Computed values

crystal  space group  system  theory  least direct gap by G0W0 from HSE06 with spin-orbit coupling [eV]  excess of the least direct gap over the band gap by G0W0 from HSE06 with spin-orbit coupling [eV]
Au₂(SO₄)₃  Cc  start: HSE06  G0W0@HSE06 (with r2SCAN's spin-orbit coupling added)  4.34  0.01